{"formula": "Ra3Ge2B6O16", "sg": "P-1", "xc": "DFT (r2SCAN)", "minimum B–O interatomic distance [Å]": 1.33, "minimum Ge–O interatomic distance [Å]": 1.74, "minimum Ra–O interatomic distance [Å]": 2.76}
{"formula": "TbCmV2O8", "sg": "I-4m2", "xc": "DFT (r2SCAN)", "minimum V–O interatomic distance [Å]": 1.71, "minimum Tb–O interatomic distance [Å]": 2.34, "Cm–O nearest-neighbor distance [Å]": 2.36}
{"formula": "CeCl5H", "sg": "C2/c", "xc": "r2SCAN+rVV10", "minimum H–Cl interatomic distance [Å]": 1.56, "minimum Ce–Cl interatomic distance [Å]": 2.50}
{"formula": "B2Mg2Rh5Sn", "sg": "P4/mbm", "xc": "DFT (r2SCAN)", "minimum Rh–B interatomic distance [Å]": 2.15, "minimum Rh–Sn interatomic distance [Å]": 2.67, "minimum Mg–B interatomic distance [Å]": 2.73}